Compound & Space group & Case & Theory & Result \\
\hline
Ta$_{2}$Pt$_{3}$Se$_{8}$ & Pbam & - & r2SCAN meta-GGA & theoretical Kane energy of the transition across the least direct gap 0.00 eV \\
Rb$_{2}$O$_{2}$ (dirubidium peroxide) & Immm & - & r²SCAN+rVV10 & theoretical Kane energy of the transition across the least direct gap 0.07 eV \\
SiClF$_{2}$ & P$\bar{1}$ & - & r²SCAN+rVV10 & theoretical Kane energy of the transition across the least direct gap 2.20 eV \\
SrInAsO & R3m & - & r2SCAN meta-GGA & theoretical Kane energy of the transition across the least direct gap 7.14 eV; theoretical height of the onset of absorption above the band gap 0.05 eV \\
BaAlGeH & P3m1 & - & r2SCAN meta-GGA & theoretical Kane energy of the transition across the least direct gap 1.13 eV; theoretical height of the onset of absorption above the band gap 0.40 eV \\
K$_{2}$AgAuCl$_{6}$ & C2/m & gap: HSE06, wavelength: 589, thickness: 500 & r²SCAN+rVV10 & theoretical Kane energy of the transition across the least direct gap 1.31 eV \\
gamma-GaSe & R3m & - & r2SCAN meta-GGA & theoretical Kane energy of the transition across the least direct gap 2.52 eV \\
NbSbO$_{4}$ & Pnna & - & r2SCAN meta-GGA & theoretical Kane energy of the transition across the least direct gap 0.01 eV \\